First-principles data

Crystal & Space group & Method & Remark & Result \\
\hline
Nd(OH)2F & P21/m & G0W0 with the Bethe-Salpeter equation (from r2SCAN) & 4f levels left out & computed optical band gap (G0W0-BSE) 6.84 eV; lowest direct exciton energy (G0W0+BSE) 6.84 eV; computed binding energy of the exciton associated with the optical gap 0.86 eV \\
orthorhombic Ba2Al2O5 & Imma, no. 74 & r2SCAN meta-GGA & - & main component Vzz of the EFG tensor at Ba 13.9 ×10²¹ V/m²; ηQ(Ba) 0.18; unsigned quadrupole coupling constant (QCC) of Ba 79.2 MHz; position of the highest-frequency peak in the barium NQR spectrum 39.8 MHz \\
hexagonal Sr5Al5Sb & P-6m2, no. 187 & r2SCAN meta-GGA & - & Sr-4d N(EF) per eV per Sr atom 0.081; Al-3p N(EF) per eV per Al atom 0.084; Sb-5s N(EF) per eV per Sb atom 0.009; Sb-5p N(EF) per eV per Sb atom 0.021 \\
tetragonal SmRu4Sn6 & I-42m, no. 121 & r2SCAN meta-GGA & - & main component Vzz of the EFG tensor at Ru 5.27 ×10²¹ V/m²; ηQ(Ru) 0.12; unsigned quadrupole coupling constant (QCC) of Ru 58.6 MHz; position of the highest-frequency peak in the ruthenium NQR spectrum 17.5 MHz \\